First-principles data

Ba(PF6)F [P-1], O on F's site, site 2i at 0.4 0.69 0.25 by HSE06 hybrid DFT => ε(+/0) − Ev 1.51 eV, Ec − ε(+/0) 7.17 eV, ε(0/-) − Ev 2.97 eV, Ec − ε(0/-) 5.71 eV
W2MoSe6 [P-6m2], W-site Ni by r2SCAN+rVV10 with HSE06 band edges => ε(2+/+) − Ev 0.15 eV, Ec − ε(2+/+) 1.38 eV, ε(+/0) − Ev 0.28 eV, Ec − ε(+/0) 1.25 eV, ε(0/-) − Ev 0.80 eV, Ec − ε(0/-) 0.74 eV
GaP, P-site Te adjacent to P-site O by r2SCAN meta-GGA (remark: the host may rearrange around O_P–Te_P(0)) => ε(2+/0) − Ev 0.54 eV
MgSe2O5 [Pbcn], O vacancy, site 8d at 0.19 0.21 0.16 by r2SCAN with HSE06 band edges (remark: further charges may be stable) => ε(2+/+) − Ev 1.27 eV, Ec − ε(2+/+) 3.13 eV, ε(+/0) − Ev 1.67 eV, Ec − ε(+/0) 2.72 eV
La3YO6 [R-3], Y-site Mg, site 3a at 0 0 0 by r2SCAN with HSE06 band edges => ε(0/-) − Ev 1.07 eV, Ec − ε(0/-) 4.32 eV
M'-LuTaO4 [P2/c], N on O's site, site 4g at 0.27 0.43 -0.0 by HSE06 hybrid DFT (remark: further charges may be stable) => ε(3+/2+) − Ev 1.70 eV, Ec − ε(3+/2+) 4.05 eV, ε(2+/-) − Ev 1.92 eV, Ec − ε(2+/-) 3.83 eV
Zn5Te4S [Imm2], F on S's site by HSE06 hybrid DFT => ε(+/-) − Ev 1.23 eV, Ec − ε(+/-) 0.74 eV
alpha-GeTe [R3m], Ge-site Zr by r2SCAN+rVV10 with HSE06 band edges (remark: further charges may be stable) => ε(2+/+) − Ev 0.53 eV, Ec − ε(2+/+) 0.19 eV
Ta3SBr7 [Cm], Br-site Se, site 4b at 0.18 0.25 0.27 by HSE06 hybrid DFT => ε(0/-) − Ev 0.96 eV, Ec − ε(0/-) 0.62 eV
zinc blende SiGe, Si vacancy adjacent to Si-site B, an ordered alloy by r2SCAN meta-GGA (remark: B_Si–v_Si(+1) can rearrange into a lower defect; B_Si–v_Si can rearrange into a lower defect) => ε(+/0) − Ev -0.02 eV
Mg5ZnO6 [C2/m], Zn-site Al by HSE06 hybrid DFT => ε(+/0) − Ev 5.46 eV, Ec − ε(+/0) 0.04 eV
NASICON-type RbSn2(PO4)3, Sn-site Al, site 6c at 0 0 0.15 by HSE06 hybrid DFT (remark: further charges may be stable) => ε(0/-) − Ev 1.07 eV, Ec − ε(0/-) 4.63 eV